First-principles data

cubic scandium nitride (ScN); PET-OMAD-S (machine-learned potential); mean linear expansion coefficient α at 300 K: 7.915 10⁻⁶/K; mode-averaged Grüneisen parameter at T = 300 K: 1.643; constant-pressure heat capacity (Cp) at 300 K: 37.82 J/(mol K); entropy (298.15 K): 29.58 J/(mol K) [observed: linear thermal expansion coefficient = 8.4 10⁻⁶/K (face-centred cubic, 293 to 1343 K), heat capacity = 37.1 J/(mol K) (298.15 K), standard entropy = 29.7 J/(mol K) (298.15 K)]
ordered RbBr$_{0.5}$Cl$_{0.5}$ in P4/mmm, No. 123; GGA-PBEsol; mean linear expansion coefficient α at 300 K: 39.80 10⁻⁶/K; mode-averaged Grüneisen parameter at T = 300 K: 1.666; constant-pressure heat capacity (Cp) at 300 K: 52.18 J/(mol K); entropy (298.15 K): 102.62 J/(mol K)
HfScN2 in P4/mmm; GGA-PBEsol; mean linear expansion coefficient α at 300 K: 6.160 10⁻⁶/K; mode-averaged Grüneisen parameter at T = 300 K: 1.677; constant-pressure heat capacity (Cp) at 300 K: 77.08 J/(mol K); entropy (298.15 K): 69.68 J/(mol K)
ScMg in R-3m, No. 166; GGA-PBEsol; mean linear expansion coefficient α at 300 K: 14.04 10⁻⁶/K; mode-averaged Grüneisen parameter at T = 300 K: 1.242; constant-pressure heat capacity (Cp) at 300 K: 48.98 J/(mol K); entropy (298.15 K): 64.50 J/(mol K)
Rb6Te2Se in Immm; PET-OMAD-S (machine-learned potential); mean linear expansion coefficient α at 300 K: 31.83 10⁻⁶/K; mode-averaged Grüneisen parameter at T = 300 K: 1.451; constant-pressure heat capacity (Cp) at 300 K: 231.57 J/(mol K); entropy (298.15 K): 489.78 J/(mol K)
rock-salt titanium carbide (TiC); GGA-PBE; mean linear expansion coefficient α at 300 K: 6.008 10⁻⁶/K; mode-averaged Grüneisen parameter at T = 300 K: 1.593; constant-pressure heat capacity (Cp) at 300 K: 35.02 J/(mol K); entropy (298.15 K): 25.40 J/(mol K) [observed: linear thermal expansion coefficient = 7.4 10⁻⁶/K (fcc), heat capacity = 8.04 cal/(mol K) (293 K), standard entropy = 24.23 J/(mol K) (298 K)]
B1 strontium oxide (SrO), at 12 GPa; PET-OMAD-S (machine-learned potential); mean linear expansion coefficient α at 300 K: 7.607 10⁻⁶/K; mode-averaged Grüneisen parameter at T = 300 K: 1.267; constant-pressure heat capacity (Cp) at 300 K: 44.12 J/(mol K); entropy (298.15 K): 50.14 J/(mol K) [observed: SrO (Fm-3m) at ambient pressure: linear thermal expansion coefficient = 13.7 10⁻⁶/K, heat capacity = 45 J/(mol K) (298 K); SrO (NaCl structure, Fm-3m) at ambient pressure: Grüneisen parameter = 1.68 (thermodynamic); SrO (cubic, Fm-3m) at ambient pressure: standard entropy = 54 J/(mol K)]
body-centered cubic vanadium (V); GGA-PBEsol; mean linear expansion coefficient α at 300 K: 8.024 10⁻⁶/K; mode-averaged Grüneisen parameter at T = 300 K: 1.533; constant-pressure heat capacity (Cp) at 300 K: 24.59 J/(mol K); entropy (298.15 K): 30.01 J/(mol K) [observed: linear thermal expansion coefficient = 8.4 10⁻⁶/K (bcc, 273 to 373 K), Grüneisen parameter = 1.29, heat capacity = 25.5 J/(mol K) (273 to 373 K, mean over range), standard entropy = 7.01 cal/(mol K) (298 K)]